* MgCd$_{2}$CoO$_{4}$ (space group R3m): CHGNet 0.3.0 (machine-learned potential) (remark: not the ground state) conventional cell volume (hexagonal axes, Z = 3) 348.9 Å³
* HgBeTe2 (space group I-42d, no. 122): r2SCAN+rVV10 conventional cell volume (16 atoms) 443.0 Å³, volume per atom 27.69 Å³
* LiGeBr3 (space group P63): r2SCAN+rVV10 conventional cell volume 269.2 Å³, number of formula units Z 2
* Ti$_{2}$VMo$_{2}$ (space group R-3m): PBEsol conventional cell volume (hexagonal axes) 224.5 Å³, number of formula units Z 3, volume per atom 14.97 Å³
* NbWTi2O8 (space group Cm, no. 8): LDA conventional cell volume (24 atoms) 289.1 Å³
* hexagonal LuMnO$_{3}$ (space group P6$_{3}$cm): RPBE conventional cell volume 375.0 Å³, number of formula units Z 6
* Ag$_{2}$Pd$_{3}$Te$_{8}$ (space group C2/m): r2SCAN+rVV10 conventional cell volume (Z = 2) 675.2 Å³
* In$_{4}$N$_{3}$As (space group Pmm2): TPSS conventional cell volume (Z = 1) 148.6 Å³, volume per atom 18.58 Å³
* CoMoN$_{2}$ (space group P6$_{3}$mc): PET-OMat-S (machine-learned potential) conventional cell volume (8 atoms) 81.62 Å³
* hcp Al: CHGNet 0.3.0 (machine-learned potential) conventional cell volume (2 atoms) 33.27 Å³
* LiMnO2 (space group Pnma): r2SCAN+U conventional cell volume 145.8 Å³, number of atoms in the cell 16
* K$_{2}$ScBO$_{4}$ (space group I-4): r2SCAN conventional cell volume (16 atoms) 224.2 Å³
* Na$_{2}$HgO$_{2}$ (space group I4/mmm): MACE-MPA-0 (machine-learned potential) conventional cell volume (10 atoms) 163.6 Å³
* TiCoGe (space group P-62m): PBEsol conventional cell volume 119.4 Å³, number of atoms in the cell 9
* Na$_{5}$AlS$_{4}$ (space group P-42m): HSE06 conventional cell volume (10 atoms) 254.3 Å³
* Mn$_{2}$GeSe$_{5}$ (space group Pm): r2SCAN+rVV10 conventional cell volume 1032 Å³, number of atoms in the cell 48
* ZrTi$_{2}$Ta (space group P4/mmm): r2SCAN conventional cell volume 77.04 Å³, number of atoms in the cell 4
* Mg$_{5}$MnPt$_{6}$ (space group Immm): r2SCAN (remark: not the ground state) conventional cell volume (24 atoms) 368.8 Å³
* Mg2TiO4 (space group Imma): HSE06 conventional cell volume 597.2 Å³, number of atoms in the cell 56
* C$_{24}$H$_{15}$F$_{6}$O$_{8}$AsS$_{8}$ (space group P-1): SevenNet-l3i5+D3(BJ) (machine-learned potential) conventional cell volume 714.7 Å³, number of formula units Z 1, volume per atom 11.53 Å³
* LiNi$_{4}$Sb$_{12}$ (space group Im-3): r2SCAN conventional cell volume (34 atoms) 785.7 Å³
* NbNiSi (space group F-43m): LDA conventional cell volume (12 atoms) 174.0 Å³
* B1 YAs: PBEsol conventional cell volume 190.0 Å³, number of atoms in the cell 8, volume per atom 23.75 Å³
* La2TlTe (space group Cmcm): r2SCAN+D4 conventional cell volume 536.5 Å³, number of formula units Z 4
* EuNiCuP$_{2}$ (space group I-4m2): r2SCAN conventional cell volume (10 atoms) 151.4 Å³
* CsRbPtCl3Br3 (space group R3m): PBEsol conventional cell volume (hexagonal axes) 818.7 Å³, number of atoms in the cell 27
* ordered YBiSe$_{1.5}$Te$_{1.5}$ (space group Cm): r2SCAN+D3(BJ) conventional cell volume 627.2 Å³, number of atoms in the cell 20
* LiCa$_{4}$B$_{3}$N$_{6}$ (space group Im-3m): optB88-vdW conventional cell volume (Z = 2) 358.8 Å³
* Au$_{2}$Hf$_{3}$Zr$_{4}$N$_{6}$ (space group R-3m): r2SCAN conventional cell volume (hexagonal axes) 606.6 Å³, number of formula units Z 3
* Ni2RhGa3 (space group P4/mmm): r2SCAN conventional cell volume 74.82 Å³, number of atoms in the cell 6
* Ca2La2Pd2CuAg (space group Cm): r2SCAN+SOC conventional cell volume 405.1 Å³, number of atoms in the cell 16
* La$_{2}$Ir$_{3}$Ge$_{5}$ (space group Ibam): r2SCAN conventional cell volume (Z = 4) 758.8 Å³